Computed values

At the r2SCAN+U level, Na2FeO4 (Cmcm) shows a Vzz(Fe) of -0.93 ×10²¹ V/m² and an electric field gradient asymmetry η at the iron nucleus of 0.01. According to r²SCAN, Cu2MgSi (Cmcm) has a Vzz(Mg) of 0.78 ×10²¹ V/m², an electric field gradient asymmetry η at the magnesium nucleus of 0.83, a Mg quadrupolar coupling magnitude of 3.74 MHz, a highest-frequency Mg NQR line of 1.02 MHz, a Vzz(Cu) of -2.40 ×10²¹ V/m² and an electric field gradient asymmetry η at the copper nucleus of 0.30. At the r²SCAN level, GaNb4C2 (R-3m) shows a Vzz(Ga) of -15.8 ×10²¹ V/m², an electric field gradient asymmetry η at the gallium nucleus of 0.00, a Ga quadrupolar coupling magnitude of 65.2 MHz, a highest-frequency Ga NQR line of 32.6 MHz and a Vzz(C) of 0.03 ×10²¹ V/m². At the r²SCAN level, PtGe2 (Pnnm) shows a Vzz(Ge) of 9.90 ×10²¹ V/m², an electric field gradient asymmetry η at the germanium nucleus of 0.67, a Ge quadrupolar coupling magnitude of 46.9 MHz and a highest-frequency Ge NQR line of 7.53 MHz. At the r2SCAN+U level, Cu3AgF7 (C2/m) shows a Vzz(Ag) of 8.88 ×10²¹ V/m² and an electric field gradient asymmetry η at the silver nucleus of 0.48. According to r²SCAN, ZnYSi (P6_3/mmc) has a Vzz(Y) of 0.94 ×10²¹ V/m², an electric field gradient asymmetry η at the yttrium nucleus of 0.00, a Vzz(Zn) of 2.49 ×10²¹ V/m², an electric field gradient asymmetry η at the zinc nucleus of 0.00, a Zn quadrupolar coupling magnitude of 7.36 MHz and a highest-frequency Zn NQR line of 2.21 MHz. At the r2SCAN+rVV10 level, Ga2SrTe4 (I4/m) shows a Vzz(Sr) of 11.7 ×10²¹ V/m², an electric field gradient asymmetry η at the strontium nucleus of 0.00, a Sr quadrupolar coupling magnitude of 86.1 MHz, a highest-frequency Sr NQR line of 14.3 MHz, a Vzz(Ga) of -0.114 ×10²¹ V/m² and an electric field gradient asymmetry η at the gallium nucleus of 0.00. According to r²SCAN, Sc5NiRu4 (P4/mmm) has a Vzz(Ni) of -1.80 ×10²¹ V/m², an electric field gradient asymmetry η at the nickel nucleus of 0.00, a Ni quadrupolar coupling magnitude of 7.05 MHz and a highest-frequency Ni NQR line of 3.53 MHz. At the r2SCAN+rVV10 level, Sn3Se (Pmm2) shows a Vzz(Se) of 3.34 ×10²¹ V/m² and an electric field gradient asymmetry η at the selenium nucleus of 0.64. At the r²SCAN level, SnAu6Y (C2/m) shows a Vzz(Y) of -4.37 ×10²¹ V/m², an electric field gradient asymmetry η at the yttrium nucleus of 0.42, a Vzz(Sn) of -5.82 ×10²¹ V/m² and an electric field gradient asymmetry η at the tin nucleus of 0.97. According to r²SCAN, RhCoSi (Cmcm) has a Vzz(Si) of -2.60 ×10²¹ V/m² and an electric field gradient asymmetry η at the silicon nucleus of 0.32. At the r2SCAN+rVV10 level, PmRbTe2 (R-3m) shows a Vzz(Rb) of -2.97 ×10²¹ V/m², an electric field gradient asymmetry η at the rubidium nucleus of 0.00, a Rb quadrupolar coupling magnitude of 9.60 MHz, a highest-frequency Rb NQR line of 4.80 MHz, a Vzz(Te) of -0.138 ×10²¹ V/m² and an electric field gradient asymmetry η at the tellurium nucleus of 0.00.